Computed values

Calculations on V2Pd3 (space group I4/mmm) with PET-OMat-S (machine-learned potential) yield a formation energy of -0.23 eV per atom.
Calculations on the (100) surface of CsCl-type LuCd (space group Pm-3m) (ending in Cd over Lu and, on the other side, ending in Lu over Cd) with r2SCAN yield a mean surface energy of 1.34 J/m² and a mean tensile surface stress averaged over directions of 1.3 N/m.
Calculations on SnRhNiLaSb (space group P4/nmm) with r2SCAN yield an elastic constant (C11) of 139 GPa, an elastic constant (C12) of 95.7 GPa, an elastic constant (C13) of 89.7 GPa, an elastic constant (C33) of 151 GPa, an elastic constant (C44) of 47.7 GPa and an elastic constant (C66) of 47.7 GPa.
Calculations on Hf<sub>9</sub>Si<sub>8</sub>N<sub>16</sub> (space group P31m) with r2SCAN yield a bulk modulus of 173 GPa.
With r²SCAN+SOC, we obtain for PtTi<sub>2</sub>SiGe (space group I4/m) a volume of 15.2 Å³ per atom.
With PET-MAD-S 1.6 (machine-learned potential), we obtain for ZnSc2Hf (space group P4/mmm) a shear modulus (Hill average) of 38.94 GPa, a Young's modulus (Hill average) of 98.39 GPa, an elastic constant C11 of 119.6 GPa, an elastic constant C12 of 36.85 GPa, an elastic constant C13 of 52.50 GPa and an elastic constant C33 of 101.1 GPa.
With r2SCAN, we obtain for amorphous Ga<sub>0.27</sub>Te<sub>0.59</sub>Se<sub>0.14</sub> (remark: a learned potential made the glass) a static dielectric constant of 21.262.
With r²SCAN + SOC, we obtain for holes in Ge<sub>2</sub>As<sub>2</sub>Te<sub>5</sub> (space group P-3m1) (remark: The undoped crystal's own electrons and holes change the coefficient by 10 μV/K or more up to 10¹⁸ per cm³ at 300 K, up to 10¹⁹ at 600 K and up to 10²⁰ at 900 K, and the second set's often at heavier doping and lower temperature too. Those values hang on the gap, and on giving electrons and holes the same relaxation time. r2SCAN usually makes a gap too narrow. HSE06 gives these bands a gap of 0.37 eV) a Seebeck coefficient at 300 K (doping 1e+18 per cm³) of 395 μV/K, a Seebeck coefficient at 300 K (doping 1e+19 per cm³) of 289 μV/K, a Seebeck coefficient at 300 K (doping 1e+20 per cm³) of 146 μV/K and a Seebeck coefficient at 300 K (doping 1e+21 per cm³) of 44 μV/K.